| formula | symmetry | system | method | remark | result |
|---|---|---|---|---|---|
| Mn2HfWO8 | #65 | - | HSE12s | - | magnetic moment 0.67 μB/atom |
| SrCa2US6 | #146 | - | r²SCAN+rVV10 | - | convex hull distance ΔE_hull 115 meV per atom; cohesive energy Ec 5.02 eV atom⁻¹; calculated density 3.76 g/cm^3; E_form (SOC) -1.954 eV atom⁻¹ |
| Ga2SeS2 | #9 | - | r²SCAN | - | centroid of the occupied S 3p PDOS (E_VBM = 0) -2.58 eV |
| Cs2LiY(BH4)6 | #202 | - | r²SCAN | - | highest B NQR frequency 0.389 MHz |
| Ba2MgPt | R3m | - | r²SCAN+rVV10 | metallic, and in good metals electrons carry most of the heat | bulk-to-shear modulus ratio 3.64; longitudinal elastic wave velocity (vl) 2.20 km s⁻¹; transverse speed of sound 0.99 km s⁻¹; mean sound velocity vm 1.11 km s⁻¹; Debye temperature 98 K; amorphous limit of the lattice thermal conductivity 0.20 W/(m·K) |
| RbIn2Sn2Cl7 | #44 | - | r²SCAN+rVV10 | - | convex hull distance ΔE_hull 106 meV per atom; cohesive energy Ec 3.13 eV atom⁻¹; calculated density 3.40 g/cm^3; E_form (SOC) -1.270 eV atom⁻¹ |
| IrIn3 | Pnma | neutral Ir vacancy, Ir-rich | r²SCAN | - | ΔEf 1.37 eV |
| YMgInGa | #47 | - | r²SCAN | - | mean atoms-in-molecules (AIM) basin volume for Y 17.3 Å3; mean atoms-in-molecules (AIM) basin volume for Mg 8.2 Å3; mean atoms-in-molecules (AIM) basin volume for In 33.2 Å3; mean atoms-in-molecules (AIM) basin volume for Ga 29.8 Å3 |